Simulation summary

Within r²SCAN+rVV10, Au4Sr2GeSb3 (space group P-4m2, tetragonal) is found to have an electronic density of states at the Fermi level N(EF) of 0.32 per eV per atom.
CoCr2Se3S (space group Cm) was studied in r²SCAN and HSE06, where its maximum e33 over all directions equals 0.14 C m⁻², its highest longitudinal piezoelectric charge constant d equals 1.6 pC/N, its maximum shear piezoelectric charge constant equals 2.1 pC/N, its magnitude of the piezoelectric charge constant under hydrostatic pressure equals 0.3 pC/N, its maximum longitudinal piezoelectric voltage coefficient g33* equals 10.6 mV m/N and its highest thickness coupling coefficient k_t² equals 0.1 %.